{"formula": "orthorhombic Te₂SO₇", "sg": "Pmn2₁, No. 31", "case": "Va(O), 2a site (0, 0.06, 0.09), most favorable growth conditions for the defect", "xc": "r²SCAN+rVV10 with HSE06 band edges", "remark": "further charges may be stable; The perfect crystal gains by a distortion that a defect or a carrier set off in another calculation, so it is probably unstable at 0 K, and these numbers are for the undistorted form", "formation energy with Fermi level in mid gap [eV]": 1.19}
{"formula": "monoclinic Ag₂SiTe₃", "sg": "Cc, No. 9", "case": "Va(Te), 4a site (0.39, 0.42, 0.11), most favorable growth conditions for the defect", "xc": "r²SCAN+rVV10 with HSE06 band edges", "formation energy with Fermi level in mid gap [eV]": 1.11}
{"formula": "α-Si3N4", "sg": "P31c", "case": "interstitial Cr, in the growth that favours it most", "xc": "r²SCAN with HSE06 band edges", "remark": "further charges may be stable", "formation energy with Fermi level in mid gap [eV]": 2.76}
{"formula": "hexagonal Al₂CuAgO₄", "sg": "P6̄m2, No. 187", "case": "Hᵢ, at the defect's most favorable μ limit", "xc": "r²SCAN with HSE06 band edges", "formation energy with Fermi level in mid gap [eV]": 1.99}
{"formula": "triclinic SrSbS₂F", "sg": "P1̄, No. 2", "case": "S(F), 2i site, fractional coordinates 0.0, 0.25, 1.0, growth regime where this defect forms most readily", "xc": "r²SCAN+rVV10 with HSE06 band edges", "remark": "further charges may be stable", "formation energy with Fermi level in mid gap [eV]": 2.21}
{"formula": "triclinic GaAg₂YS₄", "sg": "P1, No. 1", "case": "Nd(Y), 1a site (0.86, 0.08, 0.44), most favorable growth conditions for the defect", "xc": "r²SCAN with HSE06 band edges", "formation energy with Fermi level in mid gap [eV]": 0.10}
{"formula": "W2SeS3", "sg": "Pm", "case": "Se on S's site, site 1a at 0.5 0 0.76, in the growth that favours it most", "xc": "r²SCAN+rVV10 with HSE06 band edges", "formation energy with Fermi level in mid gap [eV]": 0.03}
{"formula": "monoclinic dysprosium iodate", "sg": "P2₁/c, No. 14", "case": "S(O), position 4e, fractional coordinates 0.37, 0.66, 0.05, with the crystal's decomposition phases as atomic reservoirs", "xc": "r²SCAN with HSE06 band edges", "remark": "further charges may be stable", "formation energy with Fermi level in mid gap [eV]": 8.30}
{"formula": "tetragonal HgNa₂O₂", "sg": "I4/mmm, No. 139", "case": "Oᵢ, at the defect's most favorable μ limit", "xc": "r²SCAN with HSE06 band edges", "formation energy with Fermi level in mid gap [eV]": 2.15}
{"formula": "tetragonal InBa₃Se₄Br", "sg": "I4/mcm, No. 140", "case": "K(Ba), Wyckoff site 8h, x = 0.15, y = 0.65, z = 0, growth conditions giving the lowest defect formation energy", "xc": "r²SCAN+rVV10 with HSE06 band edges", "remark": "further charges may be stable", "formation energy with Fermi level in mid gap [eV]": -0.33}
{"formula": "tetragonal AlGaCu₂Se₄", "sg": "I4̄2m, No. 121", "case": "Va(Se), at the defect's most favorable μ limit", "xc": "r²SCAN with HSE06 band edges", "formation energy with Fermi level in mid gap [eV]": 2.27}
{"formula": "tetragonal AgSrSF", "sg": "P4/nmm, No. 129", "case": "Va(S), at the defect's most favorable μ limit", "xc": "r²SCAN with HSE06 band edges", "remark": "further charges may be stable; The perfect crystal gains by a distortion that a defect or a carrier set off in another calculation, so it is probably unstable at 0 K, and these numbers are for the undistorted form", "formation energy with Fermi level in mid gap [eV]": 1.79}
{"formula": "monoclinic CuYSe₂", "sg": "P2/m, No. 10", "case": "N(Se), lattice site 2n, (x, y, z) = (0.26, 0.5, 0.17), synthesis conditions where the defect forms most readily", "xc": "r²SCAN with HSE06 band edges", "formation energy with Fermi level in mid gap [eV]": 2.28}
{"formula": "tetragonal ordered Sr₀.₅Ca₀.₅Se", "sg": "P4/nmm, No. 129", "case": "Br(Se), 2c site (0.25, 0.25, 0.38), most favorable growth conditions for this defect", "xc": "r²SCAN+rVV10 with HSE06 band edges", "remark": "further charges may be stable", "formation energy with Fermi level in mid gap [eV]": -1.29}
{"formula": "tetragonal AlPd₂Ti₂Sb", "sg": "I4̄2d, No. 122", "case": "Sn(Sb), at the defect's most favorable μ limit", "xc": "r²SCAN with HSE06 band edges", "formation energy with Fermi level in mid gap [eV]": 0.46}
{"formula": "orthorhombic TaRhSr₄O₈", "sg": "Cmmm, No. 65", "case": "Va(Ta), at the defect's most favorable μ limit", "xc": "r²SCAN with HSE06 band edges", "remark": "further charges may be stable", "formation energy with Fermi level in mid gap [eV]": 0.19}
{"formula": "rhombohedral ZrMgN₂", "sg": "R3̄m, No. 166", "case": "Al(Mg), at the defect's most favorable μ limit", "xc": "r²SCAN with HSE06 band edges", "remark": "further charges may be stable", "formation energy with Fermi level in mid gap [eV]": 0.52}
{"formula": "TbPO4", "sg": "I41/amd", "case": "Er on Tb's site, in the growth that favours it most", "xc": "r²SCAN with HSE06 band edges", "remark": "further charges may be stable", "formation energy with Fermi level in mid gap [eV]": 0.08}
{"formula": "monoclinic FeSbSe", "sg": "P2₁/c, No. 14", "case": "S(Se), at the defect's most favorable μ limit", "xc": "r²SCAN with HSE06 band edges", "formation energy with Fermi level in mid gap [eV]": 0.03}
{"formula": "triclinic ordered GeSe₀.₈₇₅S₀.₁₂₅", "sg": "P1̄, No. 2", "case": "As(Ge), 2i site, fractional coordinates 0.35, 0.46, 0.12, growth regime where this defect forms most readily", "xc": "r²SCAN+rVV10 with HSE06 band edges", "formation energy with Fermi level in mid gap [eV]": 1.01}
{"formula": "trigonal PbAs₂O₆", "sg": "P3̄1m, No. 162", "case": "Si(As), at the defect's most favorable μ limit", "xc": "r²SCAN with HSE06 band edges", "remark": "further charges may be stable", "formation energy with Fermi level in mid gap [eV]": 0.45}
{"formula": "chalcopyrite zinc silicon phosphide", "case": "Si(Zn), at the defect's most favorable μ limit", "xc": "r²SCAN with HSE06 band edges", "formation energy with Fermi level in mid gap [eV]": 0.82}
{"formula": "α-lithium hexafluoroaluminate", "case": "Mg(Li), 4a site (0.1, 0.05, 0), most favorable growth conditions for the defect", "xc": "r²SCAN with HSE06 band edges", "formation energy with Fermi level in mid gap [eV]": -1.09}
{"formula": "AgAuO2", "sg": "P21/c", "case": "N on O's site, in equilibrium with the phases into which the crystal would decompose", "xc": "r²SCAN with HSE06 band edges", "formation energy with Fermi level in mid gap [eV]": 3.57}